Computed values

MACE-MPA-0 (machine-learned potential) run on RhNi₂Cu₅ in C2/m, no. 12 finished: bulk modulus B = 154 GPa
SevenNet-l3i5 (machine-learned potential) run on Ti₆W₅Rh in Immm, no. 71 finished: bulk modulus B = 190 GPa
DFT (PBEsol) run on LaAu4In in F-43m finished: bulk modulus B = 117 GPa
MACE-MPA-0 (machine-learned potential) run on Ca₂AsN₃ in Cmc2₁, no. 36 finished: bulk modulus B = 106 GPa